Simulation summary

With HSE06, we obtain for MgHgTe2 (space group P-4m2, no. 115) (ε_biax = +1% in the (001) plane) (remark: without LO-TO splitting) a top optical phonon of 246 cm-1.
With PBEsol, we obtain for Ta2Ti4C3N3 (space group P3m1, no. 156) (remark: without LO-TO splitting) a top optical phonon of 749 cm-1.
Calculations on Sr3Ca2Bi2O2 (space group P-4m2, no. 115) with r²SCAN (remark: without LO-TO splitting) yield a top optical phonon of 404 cm-1.
Calculations on NbN (space group Fm-3m) with r²SCAN (remark: has imaginary modes; without LO-TO splitting) yield a top optical phonon of 384 cm-1.
With PBEsol, we obtain for Ru3As7P5 (space group P1, no. 1) (uniaxial strain ∥ [010]: +2%) (remark: without LO-TO splitting) a top optical phonon of 419 cm-1.
With r²SCAN, we obtain for CsHSO4 (space group P21/c, no. 14) (remark: without LO-TO splitting) a top optical phonon of 3014 cm-1.
With r2SCAN+U, we obtain for Pu2O2S (space group P-3m1, no. 164) (remark: without LO-TO splitting) a top optical phonon of 414 cm-1.
With PBEsol, we obtain for Mg2SSe (space group R-3m, no. 166) (ε_biax = -1% in the (0001) plane) (remark: without LO-TO splitting) a top optical phonon of 351 cm-1.
Calculations on Rh2AuAl (space group P4/mmm, no. 123) with HSE06 (remark: without LO-TO splitting) yield a top optical phonon of 250 cm-1.
With PBEsol, we obtain for CsRbK2ZnSb2 (space group R3m) (on the lattice of CsRbK2ZnAs2) (remark: without LO-TO splitting) a top optical phonon of 322 cm-1.
With HISS, we obtain for Y2AgAuTe (space group P-6m2, no. 187) (remark: without LO-TO splitting) a top optical phonon of 197 cm-1.
With r2SCAN+D3(BJ), we obtain for PH2F3 (space group Cmcm) (at 1 GPa) (remark: doubtful: it relaxed to a cell whose proportions differ from the given one's by over 8%; without LO-TO splitting) a top optical phonon of 2669 cm-1.